First-principles data

Ti5Rh6Pd in Immm by DFT-r2SCAN -> Im ε_inter at ħω = 0.5 eV 60, Im ε_inter at ħω = 0.75 eV 42, Im ε_inter at ħω = 1 eV 34, Im ε_inter at ħω = 1.25 eV 34, Im ε_inter at ħω = 1.5 eV 33, Im ε_inter at ħω = 2 eV 24
Y2NBr2 in P-3m1 by r2SCAN, for the best-conducting or the mean polarisation -> interband onset energy (interband ε₂ = 1, best-conducting or average polarisation) 1.18 eV
Rb3K2CuAs2 in R-3m by r2SCAN+rVV10 -> electron effective mass mn* (density of states) 0.23 m₀, conduction-band effective DOS at 300 K 2.8e+18 cm^-3, energy of the next conduction band above the lowest one 1.39 eV, hole eff. mass 2.5 m₀, m*_DOS,h 8.1 m₀, 300 K effective density of valence-band states NV 5.8e+20 cm^-3
La3ScS6 in Pnnm, at 300 K by DFT-r2SCAN -> phonon thermal conductivity (κph) 2.0 W/m-K, lattice thermal conductivity κ_pure of isotopically pure material 2.0 W/m-K, lattice thermal conductivity of a polycrystal with 100 nm grains 1.6 W/m-K, phonon thermal diffusivity 1.2 mm²/s, isochoric heat capacity per unit volume 1.62 MJ/(m³ K), heat-capacity-weighted mean anharmonic linewidth relative to frequency (%) 2.0
CrN2 in P63/mmc, V substituting for Cr, 1 in 18 by DFT-HSE06 -> theoretical width of the largest electronic gap close to EF 0.574 eV, theoretical gap between the highest occupied and lowest unoccupied levels 0.000 eV
K2PbBe2F8 in R-3m, holes by r2SCAN + SOC (remark: The holes are so heavy that they may hop rather than move in bands, which the calculation assumes) -> thermopower at 300 K for a doping level of 1e+18 cm⁻³ 786 uV/K, thermopower at 300 K for a doping level of 1e+19 cm⁻³ 588 uV/K, thermopower at 300 K for a doping level of 1e+20 cm⁻³ 389 uV/K, thermopower at 300 K for a doping level of 1e+21 cm⁻³ 187 uV/K
CaMgPd2Ga2 in P-3m1 by DFT-r2SCAN -> ρλ along the worst axis 21.3 ×10⁻¹⁶ Ω m²
La2Mn12GaGe11 in Cm by DFT-r2SCAN -> volume 16.6 A^3/atom